Computed values

Task: estimate the r²SCAN result for Co3GaSn5 (C2/m).
Answer: total spin mag. moment incl. SO coupling 1.19 μB per formula unit